Simulation summary

Crystal  Space group  Method  Result
TlYCdTe3  Cmcm  DFT (r2SCAN)  unit cell volume 811.9 Å³; number of formula units Z 4
Na4Nd3TmS8  R-3m  DFT (r2SCAN)  unit cell volume (hexagonal axes, Z = 3) 1144 Å³
Zr4PtCu  P4/mmm  DFT (PBEsol)  unit cell volume 114.9 Å³; number of atoms in the cell 6
NiRu₄Ge₅  C2/m, #12  DFT (r2SCAN)  unit cell volume (Z = 2) 270.3 Å³